Simulation summary

cubic Co [Fm-3m, No. 225]; EAM (force field); volume of the unit cell (4 atoms) 45.28 Å³
trigonal Mn2SbCl [P3m1, No. 156]; GGA-PBEsol (remark: doubtful: the cell's symmetry or starting geometry may have kept it from a lower structure); volume of the unit cell 101.0 Å³; number of formula units Z 1
tetragonal URhSi5 [P4/mmm, No. 123]; GGA-PBEsol; volume of the unit cell (Z = 1) 108.7 Å³; volume per atom 15.53 Å³
orthorhombic BeZnSe2 [Pmc2_1, No. 26]; r2SCAN meta-GGA; volume of the unit cell 158.8 Å³; number of atoms in the cell 8
CaAg2Se2 [P-3m1]; PET-MAD-S 1.6 (machine-learned potential); volume of the unit cell 116.6 Å³; number of atoms in the cell 5
orthorhombic Ca2CdSe3 [Immm, No. 71]; r2SCAN meta-GGA; volume of the unit cell 321.2 Å³; number of atoms in the cell 12; volume per atom 26.77 Å³
IrCuZn6 [Pmm2]; GGA-PBEsol; volume of the unit cell (Z = 1) 106.2 Å³; volume per atom 13.28 Å³
tetragonal YNiHgGe2 [I-4m2, No. 119]; r2SCAN+rVV10; volume of the unit cell 183.5 Å³; number of atoms in the cell 10
CsCl-type FeAl; SevenNet-0 (machine-learned potential); volume of the unit cell 23.65 Å³; number of formula units Z 1; volume per atom 11.83 Å³
CIF3 [Cmc21]; rev-vdW-DF2; volume of the unit cell (20 atoms) 407.3 Å³
rhombohedral AuLi5Cl6 [R3, No. 146]; DFT-LDA; volume of the unit cell (hexagonal axes) 710.9 Å³; number of atoms in the cell 36; volume per atom 19.75 Å³
orthorhombic InVO4 [Pnc2, No. 30]; PET-OMat-S (machine-learned potential); volume of the unit cell (12 atoms) 142.6 Å³
orthorhombic ScHfZr2 [Pnma, No. 62]; GGA-PBEsol; volume of the unit cell (16 atoms) 357.2 Å³
cubic CaYCd2 [Fm-3m, No. 225]; HSE12s+SOC; volume of the unit cell 437.6 Å³; number of atoms in the cell 16; volume per atom 27.35 Å³
trigonal Ru5Ni2Ge4 [P3m1, No. 156]; GGA-PBEsol; volume of the unit cell 150.9 Å³; number of formula units Z 1
orthorhombic Mn3Co2PtCu2 [Fmm2, No. 42]; r2SCAN meta-GGA (remark: doubtful: it relaxed to a cell whose proportions differ from the given one's by over 8%); volume of the unit cell (32 atoms) 420.0 Å³; volume per atom 13.12 Å³
α-Sn; GGA-PBEsol; volume of the unit cell (8 atoms) 279.3 Å³
orthorhombic TiTaWMo [Pmmm, No. 47]; r2SCAN meta-GGA; volume of the unit cell (Z = 1) 65.17 Å³; volume per atom 16.29 Å³
Mg2Ge2P3As [C2]; DFT-LDA; volume of the unit cell 357.8 Å³; number of formula units Z 2
Mg2TiAu2Ga2 [R-3m]; r2SCAN meta-GGA; volume of the unit cell (hexagonal axes) 375.7 Å³; number of atoms in the cell 21
hexagonal VW2CN2 [P-6m2, No. 187]; MACE-MPA-0 (machine-learned potential); volume of the unit cell (Z = 1) 57.52 Å³
B32 LiZn; r2SCAN meta-GGA; volume of the unit cell 226.8 Å³; number of formula units Z 8
tetragonal LaRu2Ga2 [I4/mmm, No. 139]; r2SCAN+SOC; volume of the unit cell 188.2 Å³; number of formula units Z 2
rhombohedral CdZnTe2 [R3m, No. 160]; PBE+D3; volume of the unit cell (hexagonal axes) 382.0 Å³; number of formula units Z 3
rhombohedral Zn2SeTe [R3m, No. 160]; PET-OMat-S+D3(BJ) (machine-learned potential); volume of the unit cell (hexagonal axes) 305.1 Å³; number of formula units Z 3; volume per atom 25.42 Å³
cubic perovskite KNiF3; SevenNet-0 (machine-learned potential); volume of the unit cell (5 atoms) 67.56 Å³
monoclinic Y4GeAsSe2 [P2/m, No. 10]; GGA-PBEsol; volume of the unit cell (8 atoms) 190.1 Å³
tetragonal ZnGeTe2 [P4/mmm, No. 123]; r2SCAN meta-GGA; volume of the unit cell (4 atoms) 99.47 Å³
CaZn4S4Se [R3m]; r2SCAN meta-GGA; volume of the unit cell (hexagonal axes) 664.4 Å³; number of formula units Z 3
cubic CeRh2Hg [Fm-3m, No. 225]; GGA-PBE; volume of the unit cell 303.0 Å³; number of atoms in the cell 16
La2Lu4IrTe2 [Amm2]; vdW-DF2; volume of the unit cell 553.9 Å³; number of formula units Z 2
rhombohedral AgSbS2 [R3m, No. 160]; GGA-PBE; volume of the unit cell (hexagonal axes, Z = 3) 289.0 Å³